DFT results

monoclinic Cu2Co2TiSnSe8 (C2/m)
functional: HSE06 hybrid DFT
formation enthalpy: -0.56 eV/atom

monoclinic CuSeO4 (P21/m)
functional: r2SCAN meta-GGA
formation enthalpy: -0.68 eV/atom
experiment: CuSeO4 (phase not stated): formation enthalpy = -114.36 kcal/mol, or -0.82652 eV/atom (298 K)

K2NiF4-type Ca2SiO4
functional: r2SCAN meta-GGA
formation enthalpy: -3.17 eV/atom
experiment: Ca2SiO4 (β, P21/c): formation enthalpy = -551.5 kcal/mol, or -3.416 eV/atom (298 K)

LaYAs (I4/mmm)
functional: r²SCAN+rVV10
formation enthalpy: -1.13 eV/atom

cubic Sc6MnGeN (F-43m)
functional: GGA-PBEsol
formation enthalpy: -0.63 eV/atom

hexagonal MoAu2 (P6/mmm)
functional: GGA-PBEsol
formation enthalpy: 0.29 eV/atom

orthorhombic Er2Ni3B6 (Cmmm)
functional: r2SCAN meta-GGA
formation enthalpy: -0.65 eV/atom

cubic Pr2(CO3)3 (I213)
functional: r2SCAN meta-GGA
formation enthalpy: -2.41 eV/atom
experiment: Pr2(CO3)3 (phase not stated): formation enthalpy = -768 kcal/mol (single crystal, 298 K)